Computed values

PET-OMat-S (machine-learned potential) gives CuLi$_4$Si (space group #123) (remark: without LO-TO splitting) a highest zone-center phonon of 388 cm⁻¹.
PET-OMAD-S+D3(BJ) (machine-learned potential) gives ordered MgS$_{0.5}$Se$_{0.5}$ (space group #166) ((0001) biaxial strain, ε = +0.5%) (remark: without LO-TO splitting) a highest zone-center phonon of 347 cm⁻¹.